We ran DFT (r2SCAN) on Cs3(B12H12)Br in R-3m, No. 166 and found that its net magnetic moment μ is 0.00 μB/atom. We ran r2SCAN+rVV10 on ThAsSe in I4/mmm and found that its net magnetic moment μ is 0.00 μB/atom. When Zr2IBr3 in P-6m2, No. 187 is calculated with r2SCAN+rVV10, the net magnetic moment μ is 0.00 μB/atom. When Gd2CO in I4_1/amd, No. 141 is calculated with DFT (PBE), the net magnetic moment μ is 3.50 μB/atom. We ran r2SCAN+rVV10 on La2O(CN2)2 in C2/c, No. 15 and found that its net magnetic moment μ is 0.00 μB/atom. When orthorhombic Au2Pb is calculated with DFT (r2SCAN), the net magnetic moment μ is 0.00 μB/atom. We ran DFT (r2SCAN) on CuInTe2 in I-42d and found that its net magnetic moment μ is 0.00 μB/atom. We ran HSE06+D3 on wurtzite InSb and found that its net magnetic moment μ is 0.00 μB/atom. We ran DFT (r2SCAN) on GdTe2 in Cmcm, No. 63 and found that its net magnetic moment μ is 0.00 μB/atom. We ran DFT (PBE) on CaPdPb in P-62m and found that its net magnetic moment μ is 0.00 μB/atom. We ran r2SCAN+rVV10 on AuSbTe in P-3m1 and found that its net magnetic moment μ is 0.00 μB/atom. When As2S3 in C2, No. 5 is calculated with r2SCAN+D4, the net magnetic moment μ is 0.00 μB/atom. When Zn2TlSb2 in I4cm, No. 108 is calculated with DFT (r2SCAN), the net magnetic moment μ is 0.00 μB/atom. When CeFe2B2C in I4/mmm is calculated with DFT (r2SCAN), the net magnetic moment μ is 0.00 μB/atom. We ran r2SCAN+rVV10 on RbI2Br in Cm, No. 8 and found that its net magnetic moment μ is 0.00 μB/atom. We ran DFT (r2SCAN) on ZrMoGe in I4/mmm, No. 139 and found that its net magnetic moment μ is 0.00 μB/atom.